Calculated properties

At the r²SCAN level, GdCu4Al8 (I4/mmm) (remark: metallic, and in good metals electrons carry most of the heat) shows a B/G of 1.53, a longitudinal wave velocity of 6.30 km/s, a vt of 3.72 km/s, an average sound velocity of 4.12 km/s, a Debye temperature θD of 497 K and a κL,min of 1.3 W/(m K).
According to HSE, Ru substituting for Ir (site 2 of 2) in Zr4MoIr3 (I4/mmm) (1 in 12) (remark: doubtful: it includes the strain energy of another functional's geometry) has an energy of substitution of 0.24 eV.
At the r²SCAN level, Ta2MoPd9 (P4/mmm) (+3.6% biaxial strain in the (001) plane, other dimensions held) shows a net spin moment of 0.35 μB per atom.
According to GGA-PBEsol, Ag3Ru3MoW (Amm2, No. 38) has an electronic density of states near the Fermi level (within about 0.2 eV) of 0.624 states/eV per atom, a shear modulus (VRH average) of 91.43 GPa, an E_Hill of 238.6 GPa, a Poisson's ratio from the Hill-averaged bulk and shear moduli of 0.305, a polycrystalline longitudinal sound velocity of 5.096 km/s and a shear sound speed (polycrystalline) of 2.699 km/s.
According to GGA-PBEsol, LiRuNiGa (F-43m) has an atomic volume of 11.9 Å³/atom.
At the MACE-MPA-0 (machine-learned potential) level, GaZn3Hf2 (Pmm2, No. 25) shows a lowest optical phonon frequency at Γ (imaginary shown as negative) of 88.42 cm-1.
According to HSE, rhodium on the magnesium site (Rh_Mg) in amorphous Al28.57Mg14.29O57.14 (average over sites) (remark: this method missed its lab check; a learned potential made the glass) has a vertical CTL (-1 → 0) vs. VBM of 2.04 eV and a vertical CTL (-1 → 0) depth from the CBM of 3.13 eV.
According to r²SCAN, NaSmSiO4 (Pnma) (remark: 4f levels left out) has a calculated energy band gap of 4.73 eV.
According to HSE, neutral antisite selenium on the hafnium sublattice (Se_Hf) in PtHfSe2Te2 (P-3m1, No. 164) (simulation box of 24 atoms) (remark: doubtful) has an electronic density of states near the Fermi level (within about 0.4 eV) of 0.125 states/eV per atom.
At the r2SCAN+rVV10 with HSE06 band edges level, perovskite yttrium scandate (100) on half-Heusler YNiSb (110) shows a VBM of YScO3 relative to YNiSb of -3.88 eV and a CBM of YScO3 relative to YNiSb of 2.02 eV.
According to HSEsol, Sb2GaN2As (P3m1, No. 156) (remark: doubtful) has a CBM effective mass of 0.49 m_0.
According to r²SCAN, Ni9Cr2Ge (P4/mmm, No. 123) has a Drude plasma frequency of 2.98 eV, an rms band velocity at the Fermi level of 1.91 ×10⁵ m/s, a figure of merit ρ0λ of 12.3 ×10⁻¹⁶ Ω m², a smallest intraband plasma frequency of 2.46 eV, a ħω_p (max) of 3.21 eV and a resistivity–mean free path product along the best axis of 10.7 ×10⁻¹⁶ Ω m².